Calculated properties

r²SCAN with HSE06 band edges predicts that an aluminum-on-zinc substitution in ZnTi(BO3)2 (space group P21/c) (remark: further charges may be stable) has a number of singly occupied orbitals in the +1 charge state of 0.00 and a number of singly occupied orbitals in the 0 charge state of 1.